{"compound": "Cu2TeSe", "space_group": "P-6m2, no. 187", "system": "(0001) in-plane biaxial strain of -1%", "method": "MACE-MPA-0 (machine-learned potential)", "remark": "doubtful: it relaxed to a cell whose proportions differ from the given one's by over 8%", "lowest optical phonon frequency at Γ (imaginary shown as negative) [cm⁻¹]": 74.40}